Calculated properties

Formula  Space group  Theory  Result
beta-As₂Te₃  -  r²SCAN+rVV10  unit cell volume (hexagonal axes, 15 atoms) 425.1 Å³
MgAl2O4 spinel  Fd-3m  DFT (PBEsol)  unit cell volume (56 atoms) 533.1 Å³